Calculated properties

Within PBEsol+DMFT, Cu<sub>5</sub>Co (C2/m, no. 12) is found to have an electronic specific-heat coefficient γ of 26.112 mJ/(mol K²).
Within PBEsol+DMFT, NbMoNiAl (F-43m) is found to have an electronic specific-heat coefficient γ of 5.080 mJ/(mol K²).
Within PBEsol+DMFT, Ni<sub>2</sub>ScGe<sub>3</sub> (I4/mmm, no. 139) is found to have an electronic specific-heat coefficient γ of 8.040 mJ/(mol K²).
Zr2TaNbGe2 (Immm) (-3% biaxial strain in the (001) plane) was studied in PBEsol+DMFT, where its electronic specific-heat coefficient γ equals 6.042 mJ/(mol K²).
Within PBEsol+DMFT, ZrMo2SiC4 (P3m1) (-0.5% biaxial strain in the (11-20) plane) is found to have an electronic specific-heat coefficient γ of 6.608 mJ/(mol K²).
Sn<sub>3</sub>NiBa (I4mm, no. 107) ((001) in-plane biaxial strain of +2%) was studied in PBEsol+DMFT, where its electronic specific-heat coefficient γ equals 5.055 mJ/(mol K²).
Within PBEsol+DMFT, the (100) surface plane of chromium diphosphide (CrP2) (C2/m, no. 12) (10.6 Å thick layer) is found to have an electronic specific-heat coefficient γ of 4.260 mJ/(mol K²).
PtNb<sub>2</sub> (I4/mcm, no. 140) (using the Nb<sub>2</sub>Co cell parameters) was studied in PBEsol+DMFT, where its electronic specific-heat coefficient γ equals 7.791 mJ/(mol K²).
Within PBEsol+DMFT, the (10-10) surface plane of Cu<sub>2</sub>Nb (P6<sub>3</sub>/mmc, no. 194) (4.2 Å thick layer) is found to have an electronic specific-heat coefficient γ of 5.400 mJ/(mol K²).
VWNbTaS<sub>8</sub> (Pmm2, no. 25) was studied in PBEsol+DMFT, where its electronic specific-heat coefficient γ equals 30.56 mJ/(mol K²).
Within PBEsol+DMFT, Fe<sub>2</sub>TiSi<sub>3</sub> (Cmmm, no. 65) is found to have an electronic specific-heat coefficient γ of 11.178 mJ/(mol K²).
FeV<sub>2</sub> (Fddd, no. 70) was studied in PBEsol+DMFT, where its electronic specific-heat coefficient γ equals 6.948 mJ/(mol K²).
dititanium oxide (Ti2O) (Cmcm, no. 63) was studied in PBEsol+DMFT, where its electronic specific-heat coefficient γ equals 3.630 mJ/(mol K²).
Ru<sub>7</sub>W<sub>6</sub> (R-3m, no. 166) was studied in PBEsol+DMFT, where its electronic specific-heat coefficient γ equals 34.53 mJ/(mol K²).
A (0001)-oriented slab of Cu<sub>4</sub>Co (~10 Å thick ({111} of the parent cubic lattice)) was studied in PBEsol+DMFT, where its electronic specific-heat coefficient γ equals 41.705 mJ/(mol K²).
Within PBEsol+DMFT, PtPd2Se6 (C2/m) is found to have an electronic specific-heat coefficient γ of 7.362 mJ/(mol K²).
Within PBEsol+DMFT, L12 Ni3Ge (Pm-3m) (-4.5% biaxial strain in the (111) plane) is found to have an electronic specific-heat coefficient γ of 7.564 mJ/(mol K²).
ScCo4Zn (F-43m) (+4.5% uniaxial strain along [111]) was studied in PBEsol+DMFT, where its electronic specific-heat coefficient γ equals 69.00 mJ/(mol K²).
Within PBEsol+DMFT, Co<sub>3</sub>Ti (R-3m, no. 166) is found to have an electronic specific-heat coefficient γ of 24.972 mJ/(mol K²).
AgCo<sub>3</sub>Ir (R3m, no. 160) was studied in PBEsol+DMFT, where its electronic specific-heat coefficient γ equals 76.40 mJ/(mol K²).
Within PBEsol+DMFT, Co<sub>2</sub>RhSc<sub>3</sub> (I4/mmm, no. 139) (at a pressure of 1.5 GPa) is found to have an electronic specific-heat coefficient γ of 9.252 mJ/(mol K²).
CuBrCl (P2<sub>1</sub>/m, no. 11) (using the AgBrCl cell parameters) was studied in PBEsol+DMFT, where its electronic specific-heat coefficient γ equals 6.291 mJ/(mol K²).
Sn<sub>2</sub>NbS<sub>2</sub>Se<sub>4</sub> (P3m1, no. 156) was studied in PBEsol+DMFT, where its electronic specific-heat coefficient γ equals 12.456 mJ/(mol K²).
Within PBEsol+DMFT, the (100) surface plane of SnCoY (Pnma, no. 62) (7.2 Å thick layer) is found to have an electronic specific-heat coefficient γ of 4.440 mJ/(mol K²).
Within PBEsol+DMFT, Ni<sub>3</sub>CrS<sub>4</sub> (P-43m, no. 215) is found to have an electronic specific-heat coefficient γ of 36.616 mJ/(mol K²).
Within PBEsol+DMFT, WVNbTaTe<sub>8</sub> (Cm, no. 8) ((100) in-plane biaxial strain of +3%) is found to have an electronic specific-heat coefficient γ of 43.68 mJ/(mol K²).
SnPd<sub>5</sub>As<sub>2</sub> (Immm, no. 71) was studied in PBEsol+DMFT, where its electronic specific-heat coefficient γ equals 8.024 mJ/(mol K²).
Al<sub>3</sub>Ir<sub>2</sub>Mn (P4/mmm, no. 123) ((110) in-plane biaxial strain of -2.4%) was studied in PBEsol+DMFT, where its electronic specific-heat coefficient γ equals 33.396 mJ/(mol K²).
Within PBEsol+DMFT, RuNaO<sub>3</sub> (R-3c, no. 167) (remark: not the ground state) is found to have an electronic specific-heat coefficient γ of 29.645 mJ/(mol K²).
Nb<sub>3</sub>TaBaO<sub>6</sub> (I4/mmm, no. 139) was studied in PBEsol+DMFT, where its electronic specific-heat coefficient γ equals 7.08 mJ/(mol K²).
Al<sub>3</sub>Au<sub>8</sub>CoTi<sub>4</sub> (P4/mmm, no. 123) (at a pressure of 8 GPa) was studied in PBEsol+DMFT, where its electronic specific-heat coefficient γ equals 76.00 mJ/(mol K²).
Within PBEsol+DMFT, Pd<sub>2</sub>Pt (P-3m1, no. 164) ((0001) plane strained biaxially by +3%, remaining dimensions unchanged) is found to have an electronic specific-heat coefficient γ of 13.410 mJ/(mol K²).